Simulation summary

DFT (r2SCAN) gives LaPdPtGa in #187 a real part of the relative permittivity at 633 nm of -2.9 and a dielectric loss factor ε″ at 633 nm wavelength of 8.1.
DFT (r2SCAN) gives MoNiP in #189 a real part of the relative permittivity at 633 nm of 7.4 and a dielectric loss factor ε″ at 633 nm wavelength of 20.
DFT (r2SCAN) predicts that Ta2NbGa in #123 has a real part of the relative permittivity at 633 nm of 4.0 and a dielectric loss factor ε″ at 633 nm wavelength of 26.
DFT (r2SCAN) gives Ni3Ge2 in #51 a real part of the relative permittivity at 633 nm of -5.0 and a dielectric loss factor ε″ at 633 nm wavelength of 15.